Calculated properties

| Formula | Space group | Case | Method | c-axis phonon thermal conductivity κ_ph at T = 300 K (Boltzmann transport equation, r²SCAN meta-GGA) [W/mK] |
|---|---|---|---|---|
| ordered W0.75Mo0.25Te0.5Se1.5 | R3m, No. 160 | temperature: 300 | r2SCAN+rVV10 | 2.04 |